Calculated properties

Task: estimate the r²SCAN+rVV10 result for AgCsTe in #187.
Answer: ρ_calc 5.57 g/cc and E_coh 2.92 eV atom⁻¹

Task: estimate the DFT (PBE) result for Hf₅Y₂O₁₃ in #1.
Answer: ρ_calc 8.78 g/cc, energy relative to the most stable decomposition products 13 meV/atom and E_coh 7.55 eV atom⁻¹

Q: What does DFT (LDA) give for LaPd2Si2 in I4/mmm?
A: The ρ_calc is 7.77 g/cc and the DOS(E_F) is 0.51 per eV per atom.

As measured, MoNaRb2F6 (Fm-3m) has a density of 4.13 g/cm³ (elpasolite, powder).
Task: estimate the DFT (r2SCAN) result for MoNaRb₂F₆ in #225.
Answer: ρ_calc 4.21 g/cc, energy relative to the most stable decomposition products -52 meV/atom and E_coh 4.29 eV atom⁻¹

Q: What does DFT (r2SCAN) give for LiSi₂N₃ in #36?
A: The ρ_calc is 3.00 g/cc and the E_coh is 5.54 eV atom⁻¹.

Q: What does DFT (r2SCAN) give for Na2LiF3 in C2/m?
A: The ρ_calc is 2.83 g/cc, the energy relative to the most stable decomposition products is 41 meV/atom and the E_coh is 4.05 eV atom⁻¹.

Task: estimate the hybrid DFT (HSE06) result for MgCu₄S₃ in #215.
Answer: ρ_calc 4.95 g/cc and energy relative to the most stable decomposition products 381 meV/atom

Experimentally, ZnFe2O4 (spinel, Fd-3m) has a density of 5.33 g/cm³ (X-ray density).
Q: What does r²SCAN+U give for ZnFe2O4 in R3m?
A: The ρ_calc is 5.34 g/cc and the energy relative to the most stable decomposition products is 18 meV/atom.

As measured, RuSbS (P21/c) has a density of 7.76 g/cm³ (arsenopyrite type, 298 K, X-ray density).
Task: estimate the DFT (r2SCAN) result for arsenopyrite-type RuSbS.
Answer: ρ_calc 7.63 g/cc, energy relative to the most stable decomposition products -40 meV/atom and E_coh 4.47 eV atom⁻¹

Q: What does DFT (r2SCAN) give for NbAsO₄ in #15?
A: The ρ_calc is 4.86 g/cc, the energy relative to the most stable decomposition products is 61 meV/atom and the E_coh is 5.60 eV atom⁻¹.

Q: What does r²SCAN+rVV10 give for ReCl₂F₂ in #139?
A: The ρ_calc is 4.45 g/cc, the energy relative to the most stable decomposition products is 149 meV/atom and the E_coh is 3.92 eV atom⁻¹.

Q: What does DFT (r2SCAN) give for Zr₂SeS₂ in #71?
A: The ρ_calc is 5.02 g/cc, the energy relative to the most stable decomposition products is 58 meV/atom, the E_coh is 5.68 eV atom⁻¹ and the DOS(E_F) is 0.43 per eV per atom.